Simulation summary

## Sc2Ge2Te5 [P-3m1]
LDA results
unit cell volume (Z = 1): 244.2 Å³
volume per atom: 27.13 Å³

## In2Ta [P4/mmm]
GGA-PBEsol results
unit cell volume (3 atoms): 63.00 Å³

## Hg2SrIF [P4/nmm]
r2SCAN+rVV10 results
unit cell volume: 275.4 Å³
number of formula units Z: 2
volume per atom: 27.54 Å³

## Ti5Ga2N3 [R-3m]
r²SCAN results
unit cell volume (hexagonal axes, 30 atoms): 366.3 Å³
volume per atom: 12.21 Å³

## TaZnAsO6 [P312]
r²SCAN results
unit cell volume (Z = 1): 97.56 Å³

## Fe3Nb5 [Im-3m]
r²SCAN results
unit cell volume (Z = 2): 249.0 Å³

## Li2TlCsBr4 [I-42m]
HSEsol results
unit cell volume: 517.2 Å³
number of atoms in the cell: 16

## antiperovskite CdCNi3 [Pm-3m]
GGA-PBEsol results
unit cell volume (Z = 1): 55.36 Å³

## Mg4InGa7Sn4N16 [I-4]
r2SCANh results
unit cell volume: 814.7 Å³
number of formula units Z: 2

## Sn4Be8MoSi3P16 [I-4]
HSEsol results
unit cell volume (64 atoms): 1153 Å³
volume per atom: 18.01 Å³

## InLiS2 [P3m1]
PET-OMat-S (machine-learned potential) results
unit cell volume (4 atoms): 83.65 Å³

## ordered Sn0.1Ge0.9 [Imm2]
r²SCAN results
unit cell volume: 479.2 Å³
number of atoms in the cell: 20

## Mn12Si5 [R32]
GGA-PBEsol results
unit cell volume (hexagonal axes, Z = 3): 578.0 Å³

## Ag2AuSiSe4 [I-42m]
r²SCAN results
unit cell volume (16 atoms): 397.7 Å³
volume per atom: 24.86 Å³

## IrV3TiZr [R3m]
r2SCAN+rVV10 results
unit cell volume (hexagonal axes): 280.4 Å³
number of formula units Z: 3
volume per atom: 15.58 Å³

## MgSnSb2 [I-42d]
r²SCAN results
unit cell volume: 556.5 Å³
number of formula units Z: 4